Simulation summary

[DFT-PBEsol] orthorhombic Pt₂GeSi (space group Pmma, orthorhombic): unit cell volume (8 atoms) = 120.6 Å³
[DFT-PBEsol] Ir2Co8NiPt (space group C2): unit cell volume (24 atoms) = 277.2 Å³, volume per atom = 11.55 Å³
[SevenNet-0 (machine-learned potential)] hexagonal WRh₃ (space group P6₃/mmc, hexagonal): unit cell volume (Z = 2) = 116.1 Å³
[MACE-MPA-0 (machine-learned potential)] rhombohedral Ga₃Al₂P₃Sb₂ (space group R3m, rhombohedral): unit cell volume (hexagonal axes) = 723.0 Å³, number of formula units Z = 3